| Crystal | Symmetry | Method | Volume by a learned potential, on a structure that it relaxed and DFT didn't [Å³ per atom] | Formation energy by a learned potential, on a structure that it relaxed and DFT didn't [eV per atom] | Energy above rivals by a learned potential, on a structure that it relaxed and DFT didn't [meV per atom] | measured |
|---|---|---|---|---|---|---|
| orthorhombic Y$_3$GaTe$_5$Se | Cmc2$_1$, No. 36 | a learned potential, on a structure that the potential relaxed and DFT didn't | 30.47 | -1.373 | 71 | - |
| tetragonal CoBe$_8$ | I4/mmm, No. 139 | a learned potential, on a structure that the potential relaxed and DFT didn't | 8.05 | -0.075 | 41 | - |
| triclinic Al$_2$Te$_3$ | P1, No. 1 | a learned potential, on a structure that the potential relaxed and DFT didn't | 31.77 | -0.498 | 70 | Al2Te3 (phase not stated): formation enthalpy -78 kcal/mol (298 K, combustion microbomb calorimetry) |
| hexagonal ZnCo$_3$V$_4$O$_{14}$ | P6$_3$, No. 173 | a learned potential, on a structure that the potential relaxed and DFT didn't | 15.22 | -1.882 | 184 | - |